First-principles data

r2SCAN run on ScZr4In5 in P4/mmm finished: interband ε2 at 3 eV = 16, interband ε2 at 5 eV = 13